Calculations on Fe$_{5}$V$_{14}$O$_{32}$ in P1 with r²SCAN+U yield a 3d-projected electron count per Fe site in the occupied bands of 5.8, an E$_{F}$-referenced center of mass of the occupied Fe 3d partial DOS of -5.98 eV, a 3d-projected electron count per V site in the occupied bands of 3.0, an E$_{F}$-referenced center of mass of the occupied V 3d partial DOS of -3.73 eV, a 2p-projected electron count per O site in the occupied bands of 5.0 and an E$_{F}$-referenced center of mass of the occupied O 2p partial DOS of -4.81 eV.